Computed values

| formula | space group | method | remark | result |
|---|---|---|---|---|
| VRuFeIn | F-43m | HSE12s | - | unit cell volume 222.8 Å³; number of atoms in the cell 16; volume per atom 13.93 Å³ |
| tetragonal BaBe2As2 | I4/mmm | DFT-PBEsol | - | volume of the unit cell (Z = 2) 191.5 Å³ |
| Ba4PtNi | C2/m | PET-OMat-S (machine-learned potential) | - | conventional cell volume 542.2 Å³; number of atoms in the cell 12; volume per atom 45.19 Å³ |
| rhombohedral ZnAl4As4S | R3m | DFT-PBEsol | - | unit cell volume (hexagonal axes, Z = 3) 665.2 Å³ |
| hexagonal AlSn | P63/mmc | DFT (LDA) | - | unit-cell volume (4 atoms) 91.86 Å³ |
| Pd | Fm-3m | BLYP | - | conventional cell volume (4 atoms) 65.50 Å³ |
| triclinic C12H8Cl2N2O5 | P-1 | r2SCAN+rVV10 | - | unit cell volume 610.2 Å³; number of formula units Z 2 |
| tetragonal V2Mn | I4/mmm | DFT-PBEsol | - | unit cell volume (Z = 2) 71.31 Å³; volume per atom 11.88 Å³ |
| cubic Bi2Ge2O7 | Fd-3m | DFT-PBEsol | - | unit-cell volume 1053 Å³; number of formula units Z 8 |
| orthorhombic GaSb3O6 | Cmc21 | r2SCANh | - | conventional cell volume 640.4 Å³; number of atoms in the cell 40; volume per atom 16.01 Å³ |
| CaAu4ZnIn | I-4m2 | GAM | - | unit cell volume (14 atoms) 298.3 Å³ |
| rhombohedral perovskite PrAlO3 | - | DFT-HSE06 | - | cell volume (hexagonal axes) 320.7 Å³; number of formula units Z 6 |
| monoclinic WInO4 | C2/m | PET-OMat-S (machine-learned potential) | doubtful: it relaxed to a cell whose proportions differ from the given one's by over 8% | conventional cell volume (Z = 4) 304.4 Å³; volume per atom 12.68 Å³ |
| orthorhombic RuCo5 | Cmmm | PET-OMat-S (machine-learned potential) | - | cell volume (12 atoms) 136.7 Å³ |
| tetragonal PtCu | I41/amd | EAM (force field) | - | conventional cell volume (Z = 4) 102.5 Å³ |
| Ga2B3N3P2 | Cm | DFT-r2SCAN | - | unit cell volume 206.5 Å³; number of formula units Z 2 |